## HfO$_{5}$Sc$_{2}$ (space group Cmcm), gap: G0W0, wavelength: 355, thickness: 500
r²SCAN with independent particles and G0W0's gap, at 355 nm results
index of refraction at λ = 355 nm (if hν is below the direct bandgap): 1.93
Δn at 355 nm (for hν < direct E$_{g}$): 0.035